First-principles data

compound  space group  case  theory  remark  result
CaY2S4  Pnma  Ca on Y's site, site 4c at 0.39 0.25 0.92  r²SCAN with HSE06 band edges  further charges may be stable  zero-phonon line for electron capture in charge state 0 2.16 eV; lattice reorganization energy λ (e⁻ capture, initial q = 0) 0.68 eV; mean phonon energy Eph for capture of an electron by the 0 charge state 31 meV; Huang–Rhys factor (lower bound) for electron capture in the 0 charge state 21.8; classical CC-diagram barrier to nonradiative electron trapping by a defect of charge 0 0.80 eV; emission peak energy for radiative electron capture in charge state 0 1.48 eV
TiNbSbO6  P-1  -  r²SCAN  -  calculated energy gap 2.59 eV
Ca8P2N3  C2/m  -  r²SCAN  -  elastic tensor component C44 27.9 GPa; elastic tensor component C55 34.9 GPa; elastic tensor component C66 11.4 GPa; elastic tensor component C15 6.7 GPa; elastic tensor component C25 -1.8 GPa; elastic tensor component C35 -2.5 GPa
ZnCdO4  P21/c  -  MACE-MPA-0 (machine-learned potential)  -  bulk modulus B 126 GPa
tetragonal Ba1 P2 Pd2  P4/mmm  -  r²SCAN + spin-orbit coupling  The undoped crystal's own electrons and holes change the coefficient by 10 μV/K or more up to 10²¹ per cm³ at 300 K, up to 10²¹ at 600 K and up to 10²¹ at 900 K, and the second set's often at heavier doping and lower temperature too. Those values, of which some even have their sign reversed, hang on the overlap, and on giving electrons and holes the same relaxation time. r2SCAN can close a real gap  intrinsic thermopower at 300 K with a scattering rate proportional to the density of states -3 μV/K; intrinsic thermopower at 600 K with a scattering rate proportional to the density of states -11 μV/K; intrinsic thermopower at 900 K with a scattering rate proportional to the density of states -20 μV/K
tetragonal In1 Sr4 Zn1  P4/mmm  -  r²SCAN  -  cell volume per atom 39.1 Å³/atom
trigonal Ca3 Fe3 O14 Sb1 Si2  P321  -  r²SCAN+U  -  average iron spin moment with its induced spin polarisation included 5 μ_B
tetragonal Bi1 Li1 Pd6  P4/mmm  -  r²SCAN  -  principal component of the electric field gradient at the lithium site -0.02 ×10²¹ V/m²; principal component of the electric field gradient at the bismuth site 8.23 ×10²¹ V/m²; asymmetry parameter η of the Bi EFG tensor 0.00; absolute value of eQV_zz/h at the bismuth nucleus 84.0 MHz; max. NQR freq. (Bi) 14.0 MHz
tetragonal Ag1 Cu1 Sn1 Te4 Zn1(001) surface  I-4  a half layer of AgCu termination above 2 Te  r²SCAN+rVV10  -  mean surface energy γ 0.54 J/m^2; mean direction-averaged surface stress (tensile positive) 0.1 N/m
monoclinic F7 Tl4 W1  C2/m  -  r²SCAN+U  -  electron DOS mass mde 1.3 m0; CB effective density of states at 300 K 3.6e+19 cm⁻³; energy separation to the next conduction band of the same spin 0.04 eV; hole effective mass 45 m0; mh* (DOS) 16 m0; effective density of states in the valence band at 300 K 1.6e+21 cm⁻³
monoclinic As4 Ba2 In2 Sr1  C2/m  -  r²SCAN + spin-orbit coupling  The undoped crystal's own electrons and holes change the coefficient by 10 μV/K or more up to 10¹⁸ per cm³ at 600 K and up to 10¹⁹ at 900 K, and the second set's often at heavier doping and lower temperature too. Those values, of which some even have their sign reversed, hang on the gap, and on giving electrons and holes the same relaxation time. r2SCAN usually makes a gap too narrow. HSE06 gives these bands a gap of 0.73 eV  intrinsic conductivity normalised by the relaxation time τ at 300 K 0.00029 ×10¹⁸ per Ω m s; intrinsic conductivity normalised by the relaxation time τ at 600 K 0.076 ×10¹⁸ per Ω m s; intrinsic conductivity normalised by the relaxation time τ at 900 K 0.63 ×10¹⁸ per Ω m s
tetragonal Ge1 Ni2 Ti5  I4/mcm  -  r²SCAN  -  mean atoms-in-molecules (AIM) basin volume for Ti 12.0 Å^3; mean atoms-in-molecules (AIM) basin volume for Ni 18.4 Å^3; mean atoms-in-molecules (AIM) basin volume for Ge 24.1 Å^3